Computed values

- Cs2AgVS4 in Fddd: B3LYP heat of formation -1.20 eV/atom
- Y2Rh4GaGe3 in P-4m2: r²SCAN heat of formation -0.93 eV/atom
- CaFeGe2 in P21/m: r²SCAN heat of formation -0.33 eV/atom
- Mg2Mn12P7 in P-6: r²SCAN heat of formation -0.55 eV/atom